Simulation summary

crystal; space group; theory; result
SiS2; P6322; DFT (LDA); "unit cell volume 322.7 Å³; number of formula units Z 4"
CaBiNiTaO6; Pc; hybrid DFT (HSE06); volume of the unit cell (Z = 2) 241.8 Å³
Rb2USe2S2; Immm; r²SCAN+rVV10; "unit-cell volume 438.5 Å³; number of formula units Z 2"
indium tin sulfide (In2SnS); P1; SevenNet-0 (machine-learned potential); unit cell volume (Z = 4) 525.6 Å³